1. ZrMgNa2Se4 (P2/m): r²SCAN cell volume V 184.5 Å³, number of formula units Z 1, volume per atom 23.06 Å³
2. Cu3Li (I4/mmm): PET-MAD-S 1.6 (machine-learned potential) cell volume V (8 atoms) 92.36 Å³
3. Mg2HgZnS4 (Cm): r²SCAN cell volume V 360.9 Å³, number of formula units Z 2
4. FeB-type MnB (Pnma): HSEsol cell volume V (Z = 4) 71.36 Å³
5. HfAg5 (P4/mmm): r²SCAN cell volume V (6 atoms) 107.9 Å³
6. TaVCaSrO6 (Pmmm): PBE cell volume V (10 atoms) 125.4 Å³, volume per atom 12.54 Å³
7. NbTiZrN3 (P3m1): r²SCAN cell volume V (Z = 1) 64.51 Å³
8. VSnMnO6 (P2_1/c): r²SCAN+U+rVV10 cell volume V 381.2 Å³, number of formula units Z 4, volume per atom 10.59 Å³
9. ZrTa3Nb4N8 (P3m1): r²SCAN cell volume V 172.8 Å³, number of formula units Z 1
10. InNaO2 (R-3m): SevenNet-l3i5 (machine-learned potential) cell volume V (hexagonal axes, 12 atoms) 155.4 Å³, volume per atom 12.95 Å³
11. MgScInAl (Pmmm): AM05 cell volume V (4 atoms) 79.23 Å³
12. antiperovskite Sc3InN (Pm-3m): r²SCAN cell volume V 88.55 Å³, number of formula units Z 1